First-principles data

## Y3Ag2Zn2 (C2/m)
r²SCAN results
distance to the convex hull: 81 meV atom⁻¹
E_coh per atom: 3.30 eV per atom
electronic DOS g(E_F): 0.56 per eV per atom
γ_band: 9.24 mJ/(mol K²)
crystal density: 6.53 g cm⁻³

## Y2Cu16Zn (R3m)
r²SCAN results
distance to the convex hull: 10 meV atom⁻¹
E_coh per atom: 3.92 eV per atom
electronic DOS g(E_F): 0.44 per eV per atom
γ_band: 19.8 mJ/(mol K²)
crystal density: 8.15 g cm⁻³

## Zr3Pt4 (R-3)
r²SCAN results
distance to the convex hull: 34 meV atom⁻¹
E_coh per atom: 6.84 eV per atom
electronic DOS g(E_F): 0.49 per eV per atom
γ_band: 8.05 mJ/(mol K²)
crystal density: 13.75 g cm⁻³
energy of formation including the spin-orbit interaction: -1.136 eV per atom

## Ti3Ni4Zn2 (P-3m1)
r²SCAN results
distance to the convex hull: 41 meV atom⁻¹
E_coh per atom: 4.32 eV per atom
electronic DOS g(E_F): 0.70 per eV per atom
γ_band: 14.76 mJ/(mol K²)
crystal density: 7.38 g cm⁻³

## Ti6Ru7Al16 (Fm-3m)
r²SCAN results
distance to the convex hull: 97 meV atom⁻¹
E_coh per atom: 5.06 eV per atom
electronic DOS g(E_F): 0.57 per eV per atom
γ_band: 39.2 mJ/(mol K²)
crystal density: 5.38 g cm⁻³

## BaLaPt2 (R-3m)
r²SCAN results
distance to the convex hull: 63 meV atom⁻¹
E_coh per atom: 5.35 eV per atom
electronic DOS g(E_F): 0.52 per eV per atom
γ_band: 4.84 mJ/(mol K²)
crystal density: 9.34 g cm⁻³
energy of formation including the spin-orbit interaction: -0.940 eV per atom

## HfPd2Pt5 (Fmmm)
r²SCAN results
distance to the convex hull: 29 meV atom⁻¹
E_coh per atom: 5.94 eV per atom
electronic DOS g(E_F): 0.87 per eV per atom
γ_band: 16.32 mJ/(mol K²)
crystal density: 18.16 g cm⁻³
energy of formation including the spin-orbit interaction: -0.558 eV per atom

## ScMn2 (Fd-3m)
r²SCAN results
distance to the convex hull: 0.0 meV atom⁻¹
E_coh per atom: 3.63 eV per atom
electronic DOS g(E_F): 0.65 per eV per atom
γ_band: 4.62 mJ/(mol K²)
crystal density: 4.94 g cm⁻³